| compound | space group | case | method | result | measured |
|---|---|---|---|---|---|
| Ta2RhIrSn2 | I-42d | - | r2SCAN+rVV10 | volume 19.4 Å³/atom | - |
| dolomite MgCaC$_{2}$O$_{6}$ | R$\bar{3}$ | at 6 GPa | PET-MAD-S 1.6 (machine-learned potential) | mean lattice thermal conductivity at 300 K 7.856 W/(m K); lattice thermal conductivity across the c axis at 300 K 8.232 W/(m K); lattice thermal conductivity along the c axis at 300 K 7.103 W/(m K); mean lattice thermal conductivity at 300 K with a single isotope of each element 7.910 W/(m K) | MgCaC2O6 (dolomite, R-3) at ambient pressure: thermal conductivity = 5.3 W/(m K) (293 K), thermal conductivity = 4.7 W/(m K) (single crystal, in the basal plane, 298 K), thermal conductivity = 4.3 W/(m K) (single crystal, along c, 298 K) |